Formula  Symmetry  Method  Result
cadmium oxide  Fm-3m  r2SCAN  unit cell volume 105.4 Å³; number of formula units Z 4; volume per atom 13.18 Å³
B2 RuTi  -  LDA  unit cell volume (Z = 1) 27.62 Å³
Ga2Ru  Fddd  PET-OMat-S (machine-learned potential)  unit cell volume (24 atoms) 347.7 Å³
Ga2CdGeAs4  Pmn21  r2SCAN+rVV10  unit cell volume (16 atoms) 378.9 Å³
Ir2CoGa  Fm-3m  r2SCAN  unit cell volume (16 atoms) 213.3 Å³
CaLaAlO4  I4mm  PBEsol  unit cell volume 167.4 Å³; number of formula units Z 2
SiTe2O8  P-1  HSE06  unit cell volume (Z = 2) 275.7 Å³; volume per atom 12.53 Å³
Ca2AgZn  P4/mmm  r2SCAN  unit cell volume 98.80 Å³; number of atoms in the cell 4; volume per atom 24.70 Å³